Calculated properties

| Compound | Space group | Method | Remark | Total magnetic moment [μB/formula unit] |
|---|---|---|---|---|
| Fe3Ga2 | R-3m | PBEsol+SOC | - | 5.68 |
| Cu2In2O5 | P63/mmc | LAK | another spin order may be lower | 2.00 |